Fm-3m PbF2(110) on Fm-3m SrF2(110), fit 2
functional: r2SCAN+rVV10
work of separation: 1.16 J/m²
shortest distance across: 2.50 Å
interface dipole: 0.922 eV

hexagonal C (0001)/tetragonal GeO2 (100)
functional: r2SCAN+rVV10
remark: this method failed a lab check: work of separation
work of separation: 0.315 J/m²

cubic Al (100)/tetragonal BiOBr (001)
functional: r2SCAN+rVV10
remark: this method failed a lab check: work of separation
work of separation: 0.267 J/m²

cubic Ir (110)/cubic TaIr3 (100), lattice match 4
functional: r2SCAN+rVV10
work of separation: 5.93 J/m²
shortest distance across: 2.42 Å
contact potential: 0.121 eV

rhombohedral CrCl3 (0001)/trigonal CaMg2Sb2 (0001)
functional: r2SCAN+rVV10
work of separation: 0.38 J/m²
shortest distance across: 2.52 Å
interface dipole: 1.46 eV

hexagonal Zn (0001)/orthorhombic ScSi (111)
functional: r2SCAN+rVV10
work of separation: 1.51 J/m²
shortest distance across: 2.41 Å
contact potential: 0.16 eV

monoclinic BiO2 (100)/orthorhombic MgNb2O6 (100)
functional: r2SCAN+rVV10
work of separation: 2.06 J/m²
shortest distance across: 2.04 Å
interface dipole: 0.349 eV

rhombohedral NaHoS2 (10-14)/cubic KI (100)
functional: r2SCAN+rVV10
work of separation: 0.281 J/m²
shortest distance across: 3.21 Å
interface dipole: 0.492 eV

orthorhombic TiSi (210)/cubic Al (111), lattice match 2
functional: r2SCAN+rVV10
work of separation: 2.15 J/m²
shortest distance across: 2.42 Å
contact potential: 0.337 eV

trigonal BaMg2Sb2 (0001)/rhombohedral KDyS2 (0001)
functional: r2SCAN+rVV10
work of separation: 0.222 J/m²
shortest distance across: 3.46 Å
interface dipole: 0.952 eV

hexagonal YCu5 (0001)/cubic Ta (110)
functional: r2SCAN+rVV10
work of separation: 3.84 J/m²
shortest distance across: 2.50 Å
contact potential: -0.35 eV

tetragonal MnGa (001)/orthorhombic Zn2SnO4 (001) [spinel (100)]
functional: r2SCAN+rVV10
remark: this method failed a lab check: work of separation
work of separation: 2.02 J/m²

Ni (111)–Ta-terminated Ta2N (10−11) interface
functional: r2SCAN+rVV10
remark: this method failed its lab check
work of separation: 4.83 J/m²
work of adhesion (at most twice the metal's surface energy): 4.83 J/m²
contact angle: 17 degrees

I222 Ag2BaSnSe4(001) on Pnma CaMnO3(010)
functional: r2SCAN+rVV10
work of separation: 1.00 J/m²
shortest distance across: 2.39 Å
interface dipole: -1.22 eV

Pm-3m YZn(100) on Fm-3m ThN(100)
functional: r2SCAN+rVV10
work of separation: 2.70 J/m²
shortest distance across: 2.21 Å
contact potential: 1.85 eV

TiAl(101) on HfSiO4(100) (zircon structure)
functional: r2SCAN+rVV10
remark: this method failed its lab check
work of separation: 1.20 J/m²
work of adhesion (at most twice the metal's surface energy): 1.20 J/m²
contact angle: 114 degrees

Fm-3m ZrN(100) on Cmmm Nb5B6(010)
functional: r2SCAN+rVV10
work of separation: 5.57 J/m²
shortest distance across: 2.21 Å
contact potential: -1.93 eV

Tl(0001) on YB6(111) (calcium hexaboride structure)
functional: r2SCAN+rVV10
work of separation: 0.80 J/m²
work of adhesion (at most twice the metal's surface energy): 0.80 J/m²
contact angle: 45 degrees
spacing: 2.50 Å

cubic ZnS (110)/HfO2 (010) [Pbca]
functional: r2SCAN+rVV10
work of separation: 1.31 J/m²
shortest distance across: 1.94 Å
interface dipole: 0.317 eV

cubic AlSb (110)/tetragonal CdZnTe2 (100) [zincblende (110)], lattice match 3
functional: r2SCAN+rVV10
work of separation: 0.55 J/m²
shortest distance across: 2.43 Å
interface dipole: 0.02 eV

tetragonal Cu2ZnGeS4 (001)/cubic KBr (100)
functional: r2SCAN+rVV10
work of separation: 0.319 J/m²
shortest distance across: 2.45 Å
interface dipole: 0.869 eV

monoclinic Ta2O5 (100)/orthorhombic AlInN2 (010) [wurtzite (10-10)]
functional: r2SCAN+rVV10
work of separation: 1.28 J/m²
shortest distance across: 2.12 Å
interface dipole: 1.29 eV

trigonal Ag2F (10-10)/orthorhombic TiGe2 (111)
functional: r2SCAN+rVV10
work of separation: 1.55 J/m²
shortest distance across: 1.86 Å
contact potential: 0.59 eV

hexagonal Be (0001)/tetragonal GeO2 (100)
functional: r2SCAN+rVV10
remark: this method failed a lab check: work of separation
work of separation: 2.79 J/m²